Computed values

Q: What does PET-OMat-S (machine-learned potential) give for tetragonal Y2HfNbSi2 (P-4m2, #115)?
A: The unit cell volume is 129.8 Å³, the number of atoms in the cell is 6 and the volume per atom is 21.63 Å³.

Q: What does DFT-r2SCAN give for Pd4Au3Sn2 (C2/m)?
A: The volume of the conventional unit cell is 305.2 Å³, the number of atoms in the cell is 18 and the volume per atom is 16.96 Å³.

Q: What does DFT-PBEsol give for triclinic Ag2HgSnS2TeSe (P1, #1)?
A: The unit cell volume is 213.2 Å³ and the number of formula units Z is 1.

Q: What does DFT-r2SCAN give for tetragonal BaPbCaWO6 (I-4, #82)?
A: The unit cell volume (20 atoms) is 289.2 Å³.

Q: What does rMS-RPBEl give for rhombohedral Rb3YI6 (R-3, #148)?
A: The unit cell volume (hexagonal axes, Z = 3) is 1751 Å³.

Task: estimate the DFT-r2SCAN result for Y2FeIn (P4/mmm).
Answer: conventional cell volume (4 atoms) 96.00 Å³

Q: What does MS1 give for ZrSi5N8 (R-3m)?
A: The unit-cell volume (hexagonal axes, 42 atoms) is 389.7 Å³.

Task: estimate the r2SCAN+SOC result for MgTi2Ir (Fm-3m).
Answer: cell volume 254.5 Å³, number of atoms in the cell 16 and volume per atom 15.91 Å³

Task: estimate the DFT-r2SCAN result for V3Ag4 (Fmmm) (remark: doubtful: the cells may differ in a second way, such as a distortion that only some of them made, so their differences needn't come from the stated change).
Answer: unit cell volume (Z = 4) 438.0 Å³

Q: What does DFT-r2SCAN give for SrYSnSb3 (Cmcm)?
A: The cell volume (Z = 4) is 794.4 Å³ and the volume per atom is 33.10 Å³.

Q: What does r2SCAN+rVV10 give for monoclinic Lu2NbBiO8 (C2, #5)?
A: The unit-cell volume is 291.3 Å³, the number of atoms in the cell is 24 and the volume per atom is 12.14 Å³.

Task: estimate the DFT-PBEsol result for rhombohedral SnGe (R-3m, #166).
Answer: unit cell volume (hexagonal axes) 342.4 Å³ and number of formula units Z 6

Q: What does vdW-DF-cx give for monoclinic Ba2ReH7 (Cm, #8)?
A: The unit cell volume is 281.5 Å³, the number of formula units Z is 2 and the volume per atom is 14.07 Å³.

Q: What does DFT-r2SCAN give for LaYPdGa (Amm2)?
A: The unit cell volume is 201.2 Å³ and the number of formula units Z is 2.

Task: estimate the DFT-HSE06 result for tetragonal Mg2ZnSnSe4 (I-42m, #121).
Answer: unit cell volume 448.2 Å³ and number of atoms in the cell 16

Q: What does DFT (LDA) give for BaCa2Mg (P4/mmm)?
A: The conventional cell volume (4 atoms) is 144.5 Å³ and the volume per atom is 36.14 Å³.